At the r2SCAN level, Au₂PdSn [No. 123] shows a reflectance (450 nm) of 46 %, a reflectance (550 nm) of 45 %, a reflectance (633 nm) of 55 % and a reflectance (650 nm) of 57 %.
According to r2SCAN, MgHf [No. 166] has a reflectance (450 nm) of 61 %, a reflectance (550 nm) of 64 %, a reflectance (633 nm) of 57 % and a reflectance (650 nm) of 57 %.
At the r2SCAN level, Ni₂RuZnN [No. 123] shows a reflectance (450 nm) of 40 %, a reflectance (550 nm) of 48 %, a reflectance (633 nm) of 52 % and a reflectance (650 nm) of 52 %.
According to r2SCAN, Hf₂MoNi [No. 123] has a reflectance (450 nm) of 45 %, a reflectance (550 nm) of 53 %, a reflectance (633 nm) of 54 % and a reflectance (650 nm) of 55 %.
According to r2SCAN, Ti2Ni9Sb [P4/mmm] has a reflectance (450 nm) of 62 %, a reflectance (550 nm) of 62 %, a reflectance (633 nm) of 64 % and a reflectance (650 nm) of 64 %.
At the r2SCAN level, Fe₃Al₂Si₄ [No. 63] shows a reflectance (450 nm) of 43 %, a reflectance (550 nm) of 42 %, a reflectance (633 nm) of 43 % and a reflectance (650 nm) of 44 %.
At the r2SCAN level, Ca₁₂PtZn₆ [No. 204] shows a reflectance (450 nm) of 58 %, a reflectance (550 nm) of 64 %, a reflectance (633 nm) of 69 % and a reflectance (650 nm) of 70 %.
At the r2SCAN level, Sc2AgAl8 [P4/mmm] shows a reflectance (450 nm) of 62 %, a reflectance (550 nm) of 60 %, a reflectance (633 nm) of 54 % and a reflectance (650 nm) of 53 %.
According to r2SCAN, Ti₃MnPd₂Al₃ [No. 189] has a reflectance (450 nm) of 51 %, a reflectance (550 nm) of 55 %, a reflectance (633 nm) of 56 % and a reflectance (650 nm) of 56 %.
According to r2SCAN, LaSnSi [No. 63] has a reflectance (450 nm) of 47 %, a reflectance (550 nm) of 51 %, a reflectance (633 nm) of 56 % and a reflectance (650 nm) of 57 %.
At the r2SCAN level, Y2RhAuC [P4/mmm] shows a reflectance (450 nm) of 50 %, a reflectance (550 nm) of 50 %, a reflectance (633 nm) of 45 % and a reflectance (650 nm) of 45 %.
According to r2SCAN, ZrMnCoSi2 [I-4m2] has a reflectance (450 nm) of 46 %, a reflectance (550 nm) of 52 %, a reflectance (633 nm) of 55 % and a reflectance (650 nm) of 56 %.
According to r2SCAN, Y₂AsO [No. 166] has a reflectance (450 nm) of 30 %, a reflectance (550 nm) of 29 %, a reflectance (633 nm) of 33 % and a reflectance (650 nm) of 32 %.
According to r2SCAN, CaCo₂N₂ [No. 140] has a reflectance (450 nm) of 48 %, a reflectance (550 nm) of 43 %, a reflectance (633 nm) of 42 % and a reflectance (650 nm) of 42 %.
At the r2SCAN level, LaGa₃Ge [No. 63] shows a reflectance (450 nm) of 66 %, a reflectance (550 nm) of 64 %, a reflectance (633 nm) of 63 % and a reflectance (650 nm) of 63 %.
At the r2SCAN level, Ca2Ir2Si2B [C2/m] shows a reflectance (450 nm) of 38 %, a reflectance (550 nm) of 39 %, a reflectance (633 nm) of 38 % and a reflectance (650 nm) of 39 %.
At the r2SCAN level, TiCrIrAl [No. 216] shows a reflectance (450 nm) of 48 %, a reflectance (550 nm) of 50 %, a reflectance (633 nm) of 55 % and a reflectance (650 nm) of 57 %.
At the r2SCAN level, Ca₄MgZnIn₂ [No. 166] shows a reflectance (450 nm) of 60 %, a reflectance (550 nm) of 59 %, a reflectance (633 nm) of 49 % and a reflectance (650 nm) of 50 %.
At the r2SCAN level, SrNiAs [No. 187] shows a reflectance (450 nm) of 24 %, a reflectance (550 nm) of 48 %, a reflectance (633 nm) of 45 % and a reflectance (650 nm) of 49 %.
At the r2SCAN level, Hf₃Ni₂Zn [No. 123] shows a reflectance (450 nm) of 45 %, a reflectance (550 nm) of 48 %, a reflectance (633 nm) of 53 % and a reflectance (650 nm) of 54 %.
According to r2SCAN, Tm₂Ni₂Al [No. 71] has a reflectance (450 nm) of 51 %, a reflectance (550 nm) of 53 %, a reflectance (633 nm) of 57 % and a reflectance (650 nm) of 57 %.
At the r2SCAN level, Mg₂Zr₂Pt₃ [No. 160] shows a reflectance (450 nm) of 47 %, a reflectance (550 nm) of 49 %, a reflectance (633 nm) of 52 % and a reflectance (650 nm) of 53 %.
According to r2SCAN, Sc₂ZrRh [No. 123] has a reflectance (450 nm) of 52 %, a reflectance (550 nm) of 54 %, a reflectance (633 nm) of 54 % and a reflectance (650 nm) of 53 %.
At the r2SCAN level, CeY3Ru3 [R3m] shows a reflectance (450 nm) of 51 %, a reflectance (550 nm) of 53 %, a reflectance (633 nm) of 54 % and a reflectance (650 nm) of 54 %.
According to r2SCAN, Y₂Rh₃Zn [No. 194] has a reflectance (450 nm) of 57 %, a reflectance (550 nm) of 55 %, a reflectance (633 nm) of 58 % and a reflectance (650 nm) of 58 %.
According to r2SCAN, Zr₃Cu₃O [No. 227] has a reflectance (450 nm) of 46 %, a reflectance (550 nm) of 54 %, a reflectance (633 nm) of 59 % and a reflectance (650 nm) of 58 %.
At the r2SCAN level, HfNiIrPt [No. 47] shows a reflectance (450 nm) of 60 %, a reflectance (550 nm) of 53 %, a reflectance (633 nm) of 53 % and a reflectance (650 nm) of 53 %.
According to r2SCAN, Sc8CP3S4 [R-3m] has a reflectance (450 nm) of 34 %, a reflectance (550 nm) of 31 %, a reflectance (633 nm) of 28 % and a reflectance (650 nm) of 27 %.
At the r2SCAN level, ZrRuAs [No. 189] shows a reflectance (450 nm) of 51 %, a reflectance (550 nm) of 51 %, a reflectance (633 nm) of 53 % and a reflectance (650 nm) of 53 %.
According to r2SCAN+rVV10, In₄SnTe₃ [No. 140] has a reflectance (450 nm) of 65 %, a reflectance (550 nm) of 65 %, a reflectance (633 nm) of 67 % and a reflectance (650 nm) of 67 %.
According to r2SCAN, Ni₂Pd₃Au [No. 123] has a reflectance (450 nm) of 60 %, a reflectance (550 nm) of 65 %, a reflectance (633 nm) of 67 % and a reflectance (650 nm) of 68 %.
At the r2SCAN level, LaPd₄CuGa₂ [No. 166] shows a reflectance (450 nm) of 47 %, a reflectance (550 nm) of 55 %, a reflectance (633 nm) of 64 % and a reflectance (650 nm) of 65 %.